rhombohedral Ca2BiSbO6 (space group R-3, no. 148) by MACE-MPA-0 (machine-learned potential) -> lowest ω_opt(Γ) (< 0 if imaginary) 114.0 cm^-1
triclinic CaZrPbO5 (space group P-1, no. 2), [100] axis strained uniaxially by -1.2% by DFT-PBEsol -> lowest ω_opt(Γ) (< 0 if imaginary) 59.33 cm^-1, mean clamped-ion dielectric constant 5.359, isotropically averaged refractive index n(λ → ∞) 2.315
GeSi6C7 (space group I-4m2) by GFN1-xTB (tight binding) -> lowest ω_opt(Γ) (< 0 if imaginary) 130.6 cm^-1
rhombohedral Rb2InBiCl6 (space group R3, no. 146) by SevenNet-l3i5 (machine-learned potential) -> lowest ω_opt(Γ) (< 0 if imaginary) 32.72 cm^-1
orthorhombic Li2GaAlO4 (space group Pmn21, no. 31) by PET-OMat-S (machine-learned potential) -> lowest ω_opt(Γ) (< 0 if imaginary) 125.3 cm^-1
orthorhombic indium monobromide (InBr) (space group Cmcm, no. 63) by AM05 -> lowest ω_opt(Γ) (< 0 if imaginary) 18.38 cm^-1
orthorhombic caesium nitrite (CsNO2) (space group Imm2, no. 44) by DFT (LDA) -> lowest ω_opt(Γ) (< 0 if imaginary) -54.08 cm^-1
rhombohedral PdPtBr6 (space group R-3, no. 148) by SOGGA (remark: doubtful: a missing or small moment may come from starting with too little spin, or none) -> lowest ω_opt(Γ) (< 0 if imaginary) 53.50 cm^-1
orthorhombic nitrosyl fluoride (NOF) (space group P212121, no. 19), at a pressure of 3 GPa by r²SCAN+D3(BJ) (remark: doubtful: the cells may differ in a second way, such as a distortion that only some of them made, so their differences needn't come from the stated change) -> lowest ω_opt(Γ) (< 0 if imaginary) 60.54 cm^-1
Ca2AgCd (space group Fm-3m) by DFT-HSE06 -> lowest ω_opt(Γ) (< 0 if imaginary) 56.29 cm^-1
Zn3S2Se (space group Imm2) by DFT-PBEsol -> lowest ω_opt(Γ) (< 0 if imaginary) 74.34 cm^-1, lattice thermal conductivity at 300 K, averaged over x, y and z 20.25 W/mK, directionally averaged lattice thermal conductivity at 300 K without isotope scattering 21.51 W/mK
hexagonal TiMoAlN (space group P-6m2, no. 187) by PET-MAD-S 1.6 (machine-learned potential) -> lowest ω_opt(Γ) (< 0 if imaginary) 76.69 cm^-1